YHfO2N in Cm by r²SCAN → density 8.08 g/cm^3, formation energy ΔEcp relative to the most competing phases 86 meV per atom, atomisation energy per atom 7.28 eV atom⁻¹
SrV2O4 in C2/m by PBE → maximum magnetic moment on an individual atom 1.38 Bohr magnetons, μ_0M_s 0.00 T, energy gain of the FM state over the most stable alternative spin configuration -24 meV per magnetic atom